Calculated properties

We ran r²SCAN on hexagonal Mg2AsI [P63mc] and found that its unit cell volume is 432.2 Å³ and its number of atoms in the cell is 16.
When tetragonal LaLuP2 [P4/mmm] is calculated with PBEsol, the cell volume (4 atoms) is 94.61 Å³.
When monoclinic Li2Sc6Sb3Te6 [C2/m] is calculated with r²SCAN, the unit cell volume is 921.7 Å³ and the number of formula units Z is 2.
We ran PET-OMAD-S (machine-learned potential) on orthorhombic GaVS4 [Cmcm] and found that its unit cell volume (24 atoms) is 490.6 Å³.
We ran r2SCAN+SOC on tetragonal TaZrInAl [P4mm] and found that its unit cell volume is 76.48 Å³ and its number of atoms in the cell is 4.
When BaGa2I8 [C2/m] is calculated with r2SCAN+rVV10, the cell volume (22 atoms) is 957.7 Å³.
We ran PBE+D3(BJ) on trigonal ordered Ti0.5Zr0.5S2 [P3m1] and found that its cell volume V (6 atoms) is 122.2 Å³.
When delta-Y2S3 is calculated with r²SCAN, the cell volume is 717.6 Å³ and the number of atoms in the cell is 30.
We ran PBEsol on monoclinic ordered Cd0.25Zn0.75S0.875Se0.125 [Cm] and found that its volume of the conventional unit cell (32 atoms) is 670.3 Å³.
We ran OFR2 on rhombohedral Ag2Pd3Sn2 [R3m] and found that its cell volume V (hexagonal axes) is 376.9 Å³ and its number of formula units Z is 3.
We ran r²SCAN on TbTh2Al6 [Cmmm] and found that its unit cell volume (Z = 2) is 415.1 Å³.
We ran r2SCAN+rVV10 on double perovskite NaBa2ReO6 and found that its cell volume V is 562.4 Å³, its number of atoms in the cell is 40 and its volume per atom is 14.06 Å³.
When GaAl4As2Bi3 [I-4m2] is calculated with PET-OMAD-S (machine-learned potential), the unit cell volume (20 atoms) is 560.3 Å³ and the volume per atom is 28.01 Å³.
We ran r²SCAN on orthorhombic RuCoNiGe6 [Imm2] and found that its cell volume (18 atoms) is 279.7 Å³.
We ran r²SCAN on wurtzite ZnS [P63mc] and found that its volume of the unit cell is 77.71 Å³ and its number of formula units Z is 2.
When rhombohedral KErS2 [R-3m] is calculated with PBEsol (remark: not the ground state), the unit-cell volume (hexagonal axes, 12 atoms) is 297.3 Å³.
When monoclinic Ti8LiPtCu2 [C2/m] is calculated with r²SCAN, the unit cell volume is 373.6 Å³ and the number of formula units Z is 2.
When LuBeAlC2 [P3m1] is calculated with r²SCAN, the cell volume V is 55.40 Å³ and the number of formula units Z is 1.
When rhombohedral Y2InS [R-3m] is calculated with r2SCAN+rVV10, the cell volume V (hexagonal axes) is 297.1 Å³ and the number of formula units Z is 3.
When trigonal AlBNP [P3m1] is calculated with MACE-MPA-0 (machine-learned potential), the unit-cell volume (Z = 1) is 46.95 Å³.
When monoclinic PbHfO3 [C2/m] is calculated with HSE06, the cell volume V is 306.1 Å³ and the number of formula units Z is 4.
When BaLu2Se4 [Cmcm] is calculated with r²SCAN, the cell volume (28 atoms) is 781.8 Å³.
When rhombohedral BSe [R-3m] is calculated with LDA, the conventional cell volume (hexagonal axes, 12 atoms) is 186.9 Å³.
When wurtzite InN [P63mc] is calculated with SCAN, the conventional cell volume is 61.85 Å³, the number of formula units Z is 2 and the volume per atom is 15.46 Å³.